First-principles data

compound, symmetry, case, functional, remark, result
o-MgB12C2, -, carbon vacancy, DD-RSH-CAM, -, (2+/+) double donor level above the valence band 0.36 eV; (2+/+) double donor level below the conduction band 2.70 eV; (+/0) donor level above the valence band 0.81 eV; (+/0) donor level below the conduction band 2.25 eV; (0/-) acceptor level above the valence band 1.66 eV; (0/-) acceptor level below the conduction band 1.41 eV
Li2O, Fm-3m, O vacancy, DD-RSH-CAM, further charges may be stable, (2+/+) double donor level above the valence band 3.77 eV; (2+/+) double donor level below the conduction band 5.35 eV; (+/0) donor level above the valence band 5.38 eV; (+/0) donor level below the conduction band 3.74 eV
ordered Ga0.875Al0.125Sb, F-43m, "gallium vacancy, crystallographic site 4a located at 0, 0, 0", r²SCAN+rVV10 with HSE06 band edges, -, (0/-) acceptor level above the valence band 0.02 eV; (0/-) acceptor level below the conduction band 0.91 eV; (-/3-) transition level above the valence band 0.55 eV; (-/3-) transition level below the conduction band 0.38 eV
amorphous HfSiO4, -, "Ta on Hf's site, mean over sites", DFT (r2SCAN), the same calculation in HSE06 failed its lab check; a learned potential made the glass, (+/0) donor level above the valence band 3.72 eV; (0/-) acceptor level above the valence band 4.21 eV; (+/-) transition level above the valence band 3.96 eV
Sr2MgTeO6, C2/m, Mg on Te's site, hybrid DFT (HSE06), further charges may be stable, (0/-) acceptor level above the valence band 1.12 eV; (0/-) acceptor level below the conduction band 3.46 eV; (-/3-) transition level above the valence band 1.83 eV; (-/3-) transition level below the conduction band 2.75 eV; (3-/4-) transition level above the valence band 2.36 eV; (3-/4-) transition level below the conduction band 2.22 eV
Sr2Bi2O2S3, C2/m, nitrogen atom occupying an oxygen lattice site, hybrid DFT (HSE06), -, (3+/0) transition level above the valence band 0.42 eV; (3+/0) transition level below the conduction band 1.66 eV; (0/-) acceptor level above the valence band 0.47 eV; (0/-) acceptor level below the conduction band 1.61 eV
LiGaSi2O6 clinopyroxene, C2/c, lithium vacancy, hybrid DFT (HSE06), "further charges may be stable; The perfect crystal gains by a distortion that a defect or a carrier set off in another calculation, so it is probably unstable at 0 K, and these numbers are for the undistorted form", (0/-) acceptor level above the valence band 0.82 eV; (0/-) acceptor level below the conduction band 5.70 eV
α-zirconium(II) iodide, -, "tellurium atom occupying an iodine lattice site, 2e site (0.95, 0.25, 0.65)", r²SCAN+rVV10 with HSE06 band edges, -, (0/-) acceptor level above the valence band 0.48 eV; (0/-) acceptor level below the conduction band 0.17 eV